First-principles data

Crystal & Space group & Theory & Drude plasma frequency from r2SCAN, SOC-corrected where applicable [eV] \\
\hline
AlAu2Y & No. 194 & the bands' velocities (r2SCAN, with PBEsol's spin-orbit correction) & 4.38 \\